{"compound": "SrV3O7", "space_group": "Pmmn", "method": "hybrid DFT (HSE06)", "cell volume [Å³]": 306.9, "number of atoms in the cell": 22}
{"compound": "Ca4Au2PbBi", "space_group": "R-3m", "method": "DFT-PBE", "cell volume (hexagonal axes, Z = 3) [Å³]": 659.1}
{"compound": "Pt2Rh3Au4", "space_group": "Fmm2", "method": "hybrid DFT (HSE06)", "remark": "doubtful", "cell volume (36 atoms) [Å³]": 571.3}
{"compound": "TiVNbN3", "space_group": "P3m1", "method": "SCAN", "cell volume [Å³]": 58.08, "number of atoms in the cell": 6, "volume per atom [Å³]": 9.681}
{"compound": "W2NbVS8", "space_group": "Pmm2", "method": "PBE+D3(BJ)", "cell volume [Å³]": 209.7, "number of atoms in the cell": 12}
{"compound": "Ra2Ge", "space_group": "Fm-3m", "method": "DFT (r2SCAN)", "cell volume [Å³]": 562.6, "number of atoms in the cell": 12}
{"compound": "WRu2Ag", "space_group": "Cmcm", "method": "DFT (r2SCAN)", "cell volume (16 atoms) [Å³]": 236.1}
{"compound": "BiRuO3", "space_group": "R3c", "method": "SevenNet-l3i5 (machine-learned potential)", "cell volume (hexagonal axes, Z = 6) [Å³]": 384.2, "volume per atom [Å³]": 12.81}
{"compound": "BeZnSeTe", "space_group": "P3m1", "method": "RPBE", "cell volume [Å³]": 98.19, "number of atoms in the cell": 4}
{"compound": "Ge2Nb2O7", "space_group": "P21", "method": "DFT (r2SCAN)", "cell volume [Å³]": 602.8, "number of atoms in the cell": 44}
{"compound": "Ti3VIn2", "space_group": "Cmmm", "method": "DFT (r2SCAN)", "cell volume [Å³]": 435.8, "number of formula units Z": 4}
{"compound": "CdSnTeSe", "space_group": "P-6m2", "method": "rev-vdW-DF2", "cell volume [Å³]": 293.0, "number of atoms in the cell": 8}